DFT results

compound & symmetry & case & functional & energy gap from paramagnetic DMFT [eV] & DMFT mass enhancement & linear specific-heat coefficient γ (DMFT, per f.u.) [mJ/(mol K²)] & maximum persistent local moment μ$_{loc}$ (one Cartesian component, paramagnetic DMFT) [Bohr magnetons] & max. local √⟨m_z²⟩ (DMFT) [Bohr magnetons] \\
\hline
titanium niobium telluride TiNb$_4$Te$_8$ & P6$_3$/mmc & double counting: fixed, kelvin: 600 & PBEsol+DMFT at 600 K with a fixed double counting, paramagnetic & 0.0 & 1.57 & 16.7 & 0.67 & 1.75 \\